Simulation summary

orthorhombic UPdSe3 (Pnma) by DFT-r2SCAN → opaque-surface solar absorptance α_sol 59 %, T_lum (film thickness 10 nm) 32 %, spectral width of the hyperbolic regime 0.00 eV, mean ε2 over 800–2500 nm (interband only, no Drude term) 12
rhombohedral SnCa2S (R-3m) by r²SCAN+rVV10 → opaque-surface solar absorptance α_sol 51 %, spectral width of the hyperbolic regime 0.91 eV, mean ε2 over 800–2500 nm (interband only, no Drude term) 2.6
BaAg2SnSb2 (P-3m1) by r²SCAN+rVV10 → opaque-surface solar absorptance α_sol 43 %, T_lum (film thickness 10 nm) 16 %, spectral width of the hyperbolic regime 0.00 eV, mean ε2 over 800–2500 nm (interband only, no Drude term) 26
orthorhombic AgBa2N (Cmcm) by r²SCAN+rVV10 → opaque-surface solar absorptance α_sol 59 %, T_lum (film thickness 10 nm) 28 %, spectral width of the hyperbolic regime 0.00 eV, mean ε2 over 800–2500 nm (interband only, no Drude term) 7.4
hexagonal ZrSbH (P-6m2) by DFT-r2SCAN → opaque-surface solar absorptance α_sol 50 %, T_lum (film thickness 10 nm) 26 %, spectral width of the hyperbolic regime 0.00 eV, mean ε2 over 800–2500 nm (interband only, no Drude term) 14
monoclinic RhLaC2 (Cc) by DFT-r2SCAN → opaque-surface solar absorptance α_sol 57 %, T_lum (film thickness 10 nm) 28 %, spectral width of the hyperbolic regime 0.00 eV, mean ε2 over 800–2500 nm (interband only, no Drude term) 6.9
cubic Pd3BaS4 (Pm-3n) by DFT-r2SCAN → opaque-surface solar absorptance α_sol 58 %, T_lum (film thickness 10 nm) 35 %, mean ε2 over 800–2500 nm (interband only, no Drude term) 15
tetragonal Ga5CuMo2 (P-4m2) by DFT-r2SCAN → opaque-surface solar absorptance α_sol 52 %, T_lum (film thickness 10 nm) 20 %, spectral width of the hyperbolic regime 0.00 eV, mean ε2 over 800–2500 nm (interband only, no Drude term) 12
orthorhombic Ir2Te2BrCl (Pmm2) by r²SCAN+rVV10 → opaque-surface solar absorptance α_sol 58 %, spectral width of the hyperbolic regime 1.12 eV, mean ε2 over 800–2500 nm (interband only, no Drude term) 21
monoclinic TiInCuTe3 (P2_1/m) by r²SCAN+rVV10 → opaque-surface solar absorptance α_sol 54 %, T_lum (film thickness 10 nm) 28 %, spectral width of the hyperbolic regime 0.00 eV, mean ε2 over 800–2500 nm (interband only, no Drude term) 15
La4Sb2AsP (P2/m) by r²SCAN+rVV10 → opaque-surface solar absorptance α_sol 63 %, T_lum (film thickness 10 nm) 47 %, spectral width of the hyperbolic regime 0.00 eV, mean ε2 over 800–2500 nm (interband only, no Drude term) 11